Computed values

1. hexagonal V4C2SSe (P-6m2, no. 187): HSE volume of the conventional unit cell 92.72 Å³, number of formula units Z 1
2. Rb5(AsO4)(ClO4)2 (R3m): r2SCAN+rVV10 volume of the conventional unit cell (hexagonal axes, 60 atoms) 1097 Å³